Calculated properties

Q: What does HSE06 give for a (001)-oriented surface of SnIr2S5 (P2/m) (top layer S, then Sn, from the bulk band edges)?
A: The surface EA is 4.93 eV.